Simulation summary

BaTeS2O8 [C2/m, no. 12] was studied in r²SCAN, where its D_calc equals 4.29 g/cm³.
Within r²SCAN, Nb2NiIr [P4/mmm] is found to have a real permittivity ε′ at 633 nm of -4.5 and an imaginary part of the dielectric constant at a wavelength of 633 nm of 37.